Calculated properties

When a V_Sn center in Cu2ZnSnSe3S [P1] is calculated with r2SCAN with HSE06 band edges (remark: further charges may be stable), the (+2/+1) level relative to the valence band maximum is 0.20 eV, the (+2/+1) level's depth below the conduction band minimum is 0.71 eV, the (+1/−2) level relative to the valence band maximum is 0.59 eV and the (+1/−2) level's depth below the conduction band minimum is 0.32 eV.
We ran DFT (PBEsol) on WCoNi2Si5 [P3m1] (remark: without LO-TO splitting) and found that its maximum zone-center phonon frequency (no LO-TO splitting) is 387 cm⁻¹.
When MgRhAl4 [Pmma] is calculated with DFT (r2SCAN), the distance between the nearest rhodium and aluminum atoms is 2.40 angstrom and the distance between the nearest magnesium and rhodium atoms is 2.63 angstrom.
When Ni2O3 [Ia-3] is calculated with r2SCAN+U, the calculated Eg (insulating spin channel) is 2.79 eV.
We ran r2SCAN+rVV10 shifted to the HSE06 gap on CsK3Na2Sb2 [P3m1] and found that its long-wavelength refractive index is 2.56, its ε∞ is 6.53, its refractive index at a wavelength of 589 nm is 3.50, its long-wavelength refractive-index anisotropy is 0.055, its birefringence (λ = 589 nm) is 0.335 and its E_onset (direct absorption, α = 1/μm) is 1.17 eV.
We ran PET-OMat-S (machine-learned potential) on TiWRu3Co2Ni [I212121] and found that its enthalpy of formation is -0.17 eV atom⁻¹.
We ran DFT (r2SCAN) on the C_O-P_Si associate in α-quartz SiO2 and found that its binding energy (C_O^-1 + P_Si^+1 -> (C_O-P_Si)^0, isolated defects minus complex) is 2.52 eV.
When hole-type charge carriers in AsS2 [P-1] is calculated with r2SCAN + spin-orbit coupling, the max. power factor/τ (T = 300 K) is 28 ×10¹⁰ W/(m K² s), the max. power factor/τ (T = 600 K) is 55 ×10¹⁰ W/(m K² s) and the max. power factor/τ (T = 900 K) is 70 ×10¹⁰ W/(m K² s).
We ran DFT (r2SCAN) on Mg6PdZn [I4/mmm] and found that its reflectance (λ = 450 nm) is 83 %, its reflectance (λ = 550 nm) is 81 %, its reflectance (λ = 633 nm) is 80 % and its reflectance (λ = 650 nm) is 80 %.
When TbPtSn [Pnma] is calculated with DFT (r2SCAN), the Im ε_inter at ħω = 0.5 eV is 34, the Im ε_inter at ħω = 0.75 eV is 24, the Im ε_inter at ħω = 1 eV is 23, the Im ε_inter at ħω = 1.25 eV is 22, the Im ε_inter at ħω = 1.5 eV is 17 and the Im ε_inter at ħω = 2 eV is 13.
When Sr6As3P [P21/c] is calculated with r2SCAN+rVV10, the C11 is 59.3 GPa, the C12 is 28.0 GPa, the C13 is 22.8 GPa, the C22 is 80.4 GPa, the C23 is 24.8 GPa and the C33 is 43.8 GPa.
We ran r2SCAN+rVV10 with HSE06 band edges on a V_Cd center in AgCd2InS4 [I-42m] (remark: further charges may be stable) and found that its zero-phonon energy for electron capture at a centre of charge -1 is 0.83 eV, its Franck–Condon relaxation energy on electron trapping by the -1 charge state is 0.27 eV, its average phonon energy ⟨ħω⟩ for electron trapping at a defect of charge -1 is 26 meV, its lower bound on the HR factor for electron capture at charge -1 is 10.6, its classical barrier for electron capture by multiphonon emission at a center of charge -1 is 0.29 eV and its vertical emission energy for radiative electron capture by the -1 state is 0.56 eV.